Calculated properties

r2SCAN+rVV10 predicts that cobalt silicide (Co2Si) (Fm-3m, No. 225) has a magnetization M of 0.3 Bohr magnetons per atom.

r2SCAN predicts that lanthanum iridium germanide (La4IrGe3) (Pmm2, No. 25) has a magnetization M of 0.1 Bohr magnetons per atom.

PBE+U gives MnK3Si2O7 (P-1, No. 2) a magnetization M of 0.3 Bohr magnetons per atom.

r2SCAN predicts that Ba3BO3As (P6_3/mmc, No. 194) has a magnetization M of 0.0 Bohr magnetons per atom.

r2SCAN+U gives V3Ni2BiNa2O12 (I4_1/acd, No. 142) (remark: the magnetic order is undecided) a magnetization M of 0.0 Bohr magnetons per atom.

r2SCAN+rVV10 gives rubidium potassium uranium telluride (Rb3KU2Te6) (C2/m, No. 12) a magnetization M of 0.0 Bohr magnetons per atom.

r2SCAN+U predicts that Co3B7O13Cl (R3c) has a magnetization M of 0.0 Bohr magnetons per atom.

r2SCAN+rVV10 gives intermetallic Y6GaBi2 (P-62m, No. 189) a magnetization M of 0.7 Bohr magnetons per atom.

r2SCAN+rVV10 gives ordered SnSe0.5S0.5 (P2_1/m, No. 11) a magnetization M of 0.0 Bohr magnetons per atom.

r2SCAN predicts that intermetallic CaLa5 (C2/m, No. 12) has a magnetization M of 0.0 Bohr magnetons per atom.

r2SCAN gives intermetallic NiPd2Pt2 (R-3m, No. 166) a magnetization M of 0.5 Bohr magnetons per atom.

r2SCAN predicts that Hf3MnIr2 (Cmmm) has a magnetization M of 0.0 Bohr magnetons per atom.